r2SCAN predicts that amorphous silicon boron phosphorus oxide (B/(Si+B+P) = 0.33, P/(Si+B+P) = 0.1) (remark: a learned potential made the glass) has a DC dielectric constant of 3.57.
r2SCAN gives amorphous tantalum yttrium titanium silicon oxide (Y/(Ta+Y+Ti+Si) = 0.17, Ti/(Ta+Y+Ti+Si) = 0.08, Si/(Ta+Y+Ti+Si) = 0.05) (remark: a learned potential made the glass) a DC dielectric constant of 17.186.
r2SCAN predicts that amorphous silicon magnesium oxide (Si₀.₇₈Mg₀.₂₂O₁.₇₈) (remark: a learned potential made the glass) has a DC dielectric constant of 4.682.
r2SCAN gives amorphous hafnium lanthanum silicon oxide (La/(Hf+La+Si) = 0.3, Si/(Hf+La+Si) = 0.11) (remark: a learned potential made the glass) a DC dielectric constant of 17.920.